Calculated properties

- SnPt2Pd4 (space group C2/m): r2SCAN meta-GGA elastic stiffness C11 291 GPa, elastic stiffness C12 176 GPa, elastic stiffness C13 143 GPa, elastic stiffness C22 240 GPa, elastic stiffness C23 177 GPa, elastic stiffness C33 270 GPa
- Zr6P2O (space group C2/m): r2SCAN meta-GGA elastic stiffness C46 4.1 GPa
- TiMnLiF6 (space group P321): r²SCAN+U elastic stiffness C11 113 GPa, elastic stiffness C12 60.9 GPa, elastic stiffness C13 66.7 GPa, elastic stiffness C33 119 GPa, elastic stiffness C44 46.7 GPa, elastic stiffness C14 7.1 GPa
- C15H18N2 (space group P-1): r²SCAN+rVV10 elastic stiffness C45 -0.9 GPa, elastic stiffness C46 0.5 GPa, elastic stiffness C56 0.0 GPa
- MnSnSb (space group Fmmm): r2SCAN meta-GGA elastic stiffness C44 40.4 GPa, elastic stiffness C55 7.7 GPa, elastic stiffness C66 23.3 GPa
- Ru2CaO6 (space group P-31m): r2SCAN meta-GGA elastic stiffness C11 241 GPa, elastic stiffness C12 123 GPa, elastic stiffness C13 71.2 GPa, elastic stiffness C33 106 GPa, elastic stiffness C44 46.2 GPa, elastic stiffness C15 10.5 GPa
- C15H22AlNO (space group P-1): r²SCAN+rVV10 elastic stiffness C11 15.3 GPa, elastic stiffness C12 5.6 GPa, elastic stiffness C13 3.7 GPa, elastic stiffness C22 20.5 GPa, elastic stiffness C23 8.6 GPa, elastic stiffness C33 32.0 GPa
- Ge2MoF8 (space group P-1): r²SCAN+U+rVV10 elastic stiffness C44 24.1 GPa, elastic stiffness C55 11.9 GPa, elastic stiffness C66 9.4 GPa, elastic stiffness C14 -1.1 GPa, elastic stiffness C15 4.3 GPa, elastic stiffness C16 -0.1 GPa
- Hf10Ga6N (space group P-31m): r2SCAN meta-GGA elastic stiffness C11 256 GPa, elastic stiffness C12 107 GPa, elastic stiffness C13 78.9 GPa, elastic stiffness C33 212 GPa, elastic stiffness C44 79.0 GPa, elastic stiffness C15 16.8 GPa
- Np(SeO3)2 (neptunium(IV) selenite) (space group P21/c): r2SCAN meta-GGA elastic stiffness C46 7.3 GPa
- Ta3WP6O24 (space group R3): r²SCAN+U elastic stiffness C15 -3.2 GPa
- C17H16N4 (space group Pc): r²SCAN+rVV10 elastic stiffness C11 14.9 GPa, elastic stiffness C12 9.3 GPa, elastic stiffness C13 7.7 GPa, elastic stiffness C22 26.2 GPa, elastic stiffness C23 7.6 GPa, elastic stiffness C33 20.7 GPa
- Sr2NiRh4Sb3 (space group P-4m2): r2SCAN meta-GGA elastic stiffness C11 146 GPa, elastic stiffness C12 74.8 GPa, elastic stiffness C13 98.8 GPa, elastic stiffness C33 155 GPa, elastic stiffness C44 43.2 GPa, elastic stiffness C66 33.0 GPa
- LiScNiSn (space group F-43m): r2SCAN meta-GGA elastic stiffness C11 170 GPa, elastic stiffness C12 63.1 GPa, elastic stiffness C44 86.5 GPa
- Rb2Ni(SO4)2·6H2O Tutton salt: r²SCAN+U elastic stiffness C46 0.1 GPa
- Ca2SiS4 (space group P21): r2SCAN meta-GGA elastic stiffness C11 87.1 GPa, elastic stiffness C12 23.5 GPa, elastic stiffness C13 28.5 GPa, elastic stiffness C22 75.7 GPa, elastic stiffness C23 20.9 GPa, elastic stiffness C33 82.1 GPa
- EuNi5P3 (space group Cmcm): r2SCAN meta-GGA elastic stiffness C11 267 GPa, elastic stiffness C12 88.2 GPa, elastic stiffness C13 122 GPa, elastic stiffness C22 311 GPa, elastic stiffness C23 106 GPa, elastic stiffness C33 263 GPa
- IrRh3Ni4 (space group C2/m): r2SCAN meta-GGA elastic stiffness C11 369 GPa, elastic stiffness C12 182 GPa, elastic stiffness C13 133 GPa, elastic stiffness C22 350 GPa, elastic stiffness C23 187 GPa, elastic stiffness C33 388 GPa
- Rb3LaAc2O6 (space group C2/m): r2SCAN meta-GGA elastic stiffness C44 21.6 GPa, elastic stiffness C55 21.6 GPa, elastic stiffness C66 46.3 GPa, elastic stiffness C15 -0.8 GPa, elastic stiffness C25 0.6 GPa, elastic stiffness C35 -0.1 GPa
- Ru5NiSc6 (space group Immm): r2SCAN meta-GGA elastic stiffness C11 223 GPa, elastic stiffness C12 87.6 GPa, elastic stiffness C13 126 GPa, elastic stiffness C22 257 GPa, elastic stiffness C23 88.5 GPa, elastic stiffness C33 224 GPa
- C24H27NO6 (space group P1): r²SCAN+rVV10 elastic stiffness C45 -1.5 GPa, elastic stiffness C46 0.7 GPa, elastic stiffness C56 -0.8 GPa
- Cu2PS5 (space group P1): r²SCAN+rVV10 elastic stiffness C24 -5.9 GPa, elastic stiffness C25 -1.9 GPa, elastic stiffness C26 -5.8 GPa, elastic stiffness C34 -10.7 GPa, elastic stiffness C35 -15.9 GPa, elastic stiffness C36 0.0 GPa
- Bi2MnFeO6 (space group P1): r²SCAN+U elastic stiffness C24 -24.3 GPa, elastic stiffness C25 2.6 GPa, elastic stiffness C26 12.2 GPa, elastic stiffness C34 -24.2 GPa, elastic stiffness C35 0.3 GPa, elastic stiffness C36 8.4 GPa
- C12H12Br4O2 (space group C2/c): r²SCAN+rVV10 elastic stiffness C44 1.7 GPa, elastic stiffness C55 2.1 GPa, elastic stiffness C66 10.0 GPa, elastic stiffness C15 2.8 GPa, elastic stiffness C25 -1.9 GPa, elastic stiffness C35 -0.2 GPa
- Ga4Sc3Y (space group P4/mmm): r2SCAN meta-GGA elastic stiffness C11 149 GPa, elastic stiffness C12 16.3 GPa, elastic stiffness C13 70.2 GPa, elastic stiffness C33 97.4 GPa, elastic stiffness C44 66.6 GPa, elastic stiffness C66 12.0 GPa
- PtPd3As8 (space group R-3): r2SCAN meta-GGA elastic stiffness C15 0.3 GPa
- MnNiAsO6 (space group P-31c): r²SCAN+U elastic stiffness C11 361 GPa, elastic stiffness C12 145 GPa, elastic stiffness C13 94.5 GPa, elastic stiffness C33 220 GPa, elastic stiffness C44 74.9 GPa, elastic stiffness C15 -14.0 GPa
- TiCuPSe5 (space group P-1): r²SCAN+rVV10 elastic stiffness C11 100 GPa, elastic stiffness C12 7.5 GPa, elastic stiffness C13 12.5 GPa, elastic stiffness C22 28.3 GPa, elastic stiffness C23 10.1 GPa, elastic stiffness C33 51.0 GPa
- Na4SnO4 (sodium orthostannate) (space group P-1): r2SCAN meta-GGA elastic stiffness C44 21.6 GPa, elastic stiffness C55 24.8 GPa, elastic stiffness C66 30.7 GPa, elastic stiffness C14 2.9 GPa, elastic stiffness C15 4.5 GPa, elastic stiffness C16 -2.6 GPa
- Zn2MgCa2 (space group Immm): r2SCAN meta-GGA elastic stiffness C11 59.9 GPa, elastic stiffness C12 31.5 GPa, elastic stiffness C13 32.5 GPa, elastic stiffness C22 54.6 GPa, elastic stiffness C23 27.0 GPa, elastic stiffness C33 43.4 GPa
- VZnCsP6O18 (space group P1): r²SCAN+U elastic stiffness C11 98.2 GPa, elastic stiffness C12 26.3 GPa, elastic stiffness C13 16.9 GPa, elastic stiffness C22 88.7 GPa, elastic stiffness C23 30.0 GPa, elastic stiffness C33 72.9 GPa
- Zn3Ti2Sc (space group P4/mmm): r2SCAN meta-GGA elastic stiffness C11 129 GPa, elastic stiffness C12 93.3 GPa, elastic stiffness C13 86.5 GPa, elastic stiffness C33 142 GPa, elastic stiffness C44 92.7 GPa, elastic stiffness C66 103 GPa